Calculated properties

Task: estimate the r²SCAN+rVV10 result for Rb2Na2SI2 [I4/mmm].
Answer: heat of formation -1.45 eV/atom

Q: What does r²SCAN+SOC give for MnFeSb [#216]?
A: The m_orb(Mn) for M ∥ a is 0.017 μ_B and the m_orb(Fe) for M ∥ a is 0.125 μ_B.

Task: estimate the r2SCAN meta-GGA result for Na2TiSi4O11 [#87].
Answer: formation energy relative to the convex hull 11 meV atom⁻¹, cohesive energy (E_coh) 6.08 eV/atom and ρ 2.82 g/cm³
When it is measured, the density is 2.75 g/cm³ (narsarsukite).

Q: What does r2SCAN meta-GGA give for the (100) surface of Ge3Sb4O12 [I-43d] (ending in half a plane of Ge over 2 O)?
A: The surface energy γ is 0.93 J/m2.

Q: What does r²SCAN+rVV10 give for Rb4ThPu3Se8 [#166]?
A: The nearest-neighbour Th–Se distance is 2.93 Å, the nearest-neighbour Pu–Se distance is 2.96 Å and the nearest-neighbour Rb–Se distance is 3.42 Å.

Task: estimate the r2SCAN meta-GGA result for La2ScCrS6 [#14].
Answer: ratio of bulk to shear moduli (K/G) 2.03, longitudinal wave velocity 5.62 km/s, sound velocity vT (shear mode) 3.07 km/s, average sound velocity 3.42 km/s, Debye characteristic temperature 365 K and minimum lattice contribution to the thermal conductivity 0.84 W/(m K)

Task: estimate the r2SCAN meta-GGA result for SrMgS2O8 [#148].
Answer: softest optical mode frequency at q = 0 (negative if unstable) 102.6 cm-1, mean high-frequency relative permittivity 2.630, zero-frequency electronic refractive index (directional average) 1.622 and birefringence (ne − no) -0.024

Q: What does DFT-LDA give for a Ni3Ge(100) slab [#139] (slab thickness = 3.6 Å) (remark: doubtful)?
A: The DOS within ~0.2 eV of EF is 1.188 states/eV per atom.

Q: What does r2SCAN meta-GGA give for Zn2SnGeN4 [#31]?
A: The Ge-site Vzz is 1.25 ×10²¹ V/m², the EFG asymmetry parameter η at the Ge site is 0.21, the Ge quadrupolar coupling magnitude is 5.90 MHz and the highest zero-field quadrupole resonance frequency of the Ge nuclei is 0.980 MHz.

Task: estimate the DFT (PBEsol) result for barium ozonide [#15].
Answer: average volume per atom 14.7 A^3/atom

Task: estimate the r²SCAN+rVV10 result for LiZr2Ir2CuSn2 [#160].
Answer: shear modulus μ 50 GPa and Young's modulus (Y) 136 GPa

Q: What does r²SCAN with HSE06 band edges give for substitutional C on the O site (C_O) in barium metaantimonate [#162] (growth conditions most conducive to defect formation) (remark: further charges may be stable)?
A: The formation energy E_f of the defect with charge -2 for a Fermi level at the top of the valence band is 14.04 eV.

Q: What does r²SCAN+rVV10 give for I4/mmm TiAl3(001) on I-42d MgSiAs2(101)?
A: The shortest distance across the interface is 2.48 Å and the interface dipole is -0.02 eV.

Q: What does r2SCAN meta-GGA give for KNaHfS3 [#12]?
A: The average volume per atom is 22.9 A^3/atom.

Task: estimate the r2SCAN meta-GGA result for Sc2Zn3Al3 [#47].
Answer: elastic constant C11 161 GPa, elastic constant C12 57.6 GPa, elastic constant C13 51.8 GPa, elastic constant C22 152 GPa, elastic constant C23 55.6 GPa and elastic constant C33 158 GPa

Task: estimate the r²SCAN+rVV10 shifted to the HSE06 gap result for Bi2MgTe4 [R-3m].
Answer: computed absorption onset relative to the band gap 0.42 eV, photon energy at which the direct absorption coefficient reaches 10 μm⁻¹ 1.90 eV, 589 nm absorption coefficient due to k-conserving transitions 23 per μm and theoretical maximum power conversion efficiency of a 0.5 μm thick solar cell from direct absorption 23.0 %

Task: estimate the r2SCAN meta-GGA result for Sr2NiCu3Sn4 [#115].
Answer: average volume per atom 21.8 A^3/atom

Task: estimate the PBEsol+SOC result for ZrPo [#194] (under uniaxial strain of +1% in the [1-100] direction) (remark: doubtful).
Answer: Fermi velocity averaged over the Fermi surface 3.407 10⁵ m/s

Task: estimate the PET-OMat-S (machine-learned potential) result for IrPt4Al5 [#123].
Answer: Voigt–Reuss–Hill shear modulus 34.37 GPa, Young's modulus (Voigt–Reuss–Hill average) 97.20 GPa, elastic constant C11 199.3 GPa, elastic constant C12 182.7 GPa, elastic constant C13 181.8 GPa and elastic constant C33 207.7 GPa

Q: What does r2SCAN meta-GGA give for NiAuSb4 [P21/c]?
A: The Fermi-level DOS projected onto Ni 3d orbitals (per eV per Ni atom) is 0.56, the Fermi-level DOS projected onto Au 5d orbitals (per eV per Au atom) is 0.16, the Fermi-level DOS projected onto Sb 5s orbitals (per eV per Sb atom) is 0.077 and the Fermi-level DOS projected onto Sb 5p orbitals (per eV per Sb atom) is 0.43.

Q: What does r²SCAN with HSE06 band edges give for N on the Ge site (N_Ge) in cadmium germanium nitride [#122] (equilibrated with the crystal's decomposition phases)?
A: The formation energy E_f of the defect with charge +1 for a Fermi level at the top of the valence band is 5.18 eV, the formation energy E_f of the defect with charge 0 for a Fermi level at the top of the valence band is 6.91 eV and the formation energy E_f of the defect with charge -1 for a Fermi level at the top of the valence band is 9.62 eV.

Q: What does r²SCAN+U give for BiCu6O8Br [#225]?
A: The formation energy relative to the convex hull is 0.0 meV atom⁻¹, the ρ is 6.69 g/cm³ and the formation enthalpy with spin-orbit coupling is -0.870 eV/atom.

Q: What does r²SCAN with HSE06 band edges give for Fe on Hf's site in Hf2ON2 [I4/mmm]?
A: The N_unpaired (q = 0) is 4, the N_unpaired (q = -1) is 5 and the N_unpaired (q = -2) is 4.

Task: estimate the HSE06 hybrid DFT result for interstitial Pt in 3C-SiC [F-43m] (remark: further charges may be stable).
Answer: 0–0 transition energy for hole capture starting from charge state 0 1.20 eV, dFC (hole capture, initial charge state 0) 0.32 eV, average vibrational quantum for hole capture by a center of charge 0 69 meV, lower bound on the Huang–Rhys factor S for hole capture in charge state 0 4.6, classical activation barrier to radiationless hole capture at a centre of charge 0 0.61 eV and emission maximum assuming radiative hole capture by a center of charge 0 0.88 eV

Task: estimate the r2SCAN meta-GGA result for La2Nb2N5 [#12].
Answer: bulk resistivity times mean free path along the axis where the product is largest 64.9 ×10⁻¹⁶ Ω m²

Task: estimate the r2SCAN meta-GGA result for Cu2GeO5 [#2].
Answer: computed Eg^dir 0.60 eV

Q: What does r2SCAN meta-GGA give for LiBa4Sb3O12 [#229]?
A: The formation energy relative to the convex hull is 0.0 meV atom⁻¹, the cohesive energy (E_coh) is 4.95 eV/atom, the ρ is 6.61 g/cm³ and the formation enthalpy with spin-orbit coupling is -2.376 eV/atom.

Q: What does r2SCAN meta-GGA give for NbCr [#221]?
A: The magnetic polarization J is 0.30 T and the spin polarization at the Fermi level is -70 %.

Q: What does HSE06 hybrid DFT give for CaZnSe2 [#31]?
A: The computed Eg^dir is 2.56 eV and the computed electronic band gap Eg with SOC included is 2.50 eV.

Task: estimate the HSE06 hybrid DFT result for a Cl interstitial (Cl_i) in glassy Nb28.57O71.43 (arithmetic mean over sites, Fermi level at EV, with respect to molecular Cl2) (remark: this method failed its lab check; a learned potential made the glass).
Answer: defect formation energy (q = +1) -1.33 eV, defect formation energy (q = 0) 1.26 eV and defect formation energy (q = -1) 2.64 eV

Task: estimate the r2SCAN meta-GGA result for amorphous Fe70Co17B8Hf5 (remark: a learned potential made the glass).
Answer: mass density 8.307 g/cm³, mean coordination number (MCN) 12.5, average distance between bonded atoms 2.565 Å and energy of formation from the elements 0.044 eV/atom

Q: What does HSE06+SOC give for electrons in CaHPO4 [P1]?
A: The thermopower at 900 K for a doping level of 1e+18 cm⁻³ is -552 μV/K, the thermopower at 900 K for a doping level of 1e+19 cm⁻³ is -355 μV/K and the thermopower at 900 K for a doping level of 1e+20 cm⁻³ is -170 μV/K.